Calculated properties

Calculations on Be2Cr (P63/mmc) with PBE (remark: doubtful) yield a volume of the unit cell of 105.5 Å³, a number of atoms in the cell of 12 and a volume per atom of 8.791 Å³.
Calculations on CeTeCl (P4/nmm, tetragonal) with r²SCAN+rVV10 yield a unit-cell volume of 165.9 Å³, a number of formula units Z of 2 and a volume per atom of 27.65 Å³.
With r²SCAN-L, we obtain for CaC2 (I4/mmm) a volume of the unit cell (Z = 2) of 93.84 Å³ and a volume per atom of 15.64 Å³.
With rVV10, we obtain for RuKS3 (R-3m, rhombohedral) a unit-cell volume (hexagonal axes, 30 atoms) of 681.7 Å³.
Calculations on NbMo2 (Cmmm) with PET-OMAD-S (machine-learned potential) yield a conventional cell volume (12 atoms) of 191.6 Å³.
Calculations on BiGa4In (F-43m, cubic) with r2SCAN yield a volume of the unit cell of 526.8 Å³, a number of formula units Z of 4 and a volume per atom of 21.95 Å³.
With MACE-MPA-0 (machine-learned potential), we obtain for Cd4Zn2MgO7 (Imm2, orthorhombic) a unit cell volume (28 atoms) of 415.1 Å³.
Calculations on ZrSi2N4 (R3m, rhombohedral) with PBEsol yield a volume of the conventional unit cell (hexagonal axes) of 435.5 Å³ and a number of atoms in the cell of 42.
Calculations on GaEr2Te (C2/m, monoclinic) with r2SCAN yield a unit cell volume of 436.8 Å³ and a number of formula units Z of 4.
With PBE+D3(BJ), we obtain for VWS2Se2 (P3m1, trigonal) a unit cell volume of 109.3 Å³, a number of atoms in the cell of 6 and a volume per atom of 18.22 Å³.
With PBE, we obtain for TaRu2Si (Fm-3m, cubic) a cell volume V (16 atoms) of 230.6 Å³.
Calculations on AuGeAs2 (C2/m) with TM yield a unit cell volume of 155.3 Å³ and a number of atoms in the cell of 8.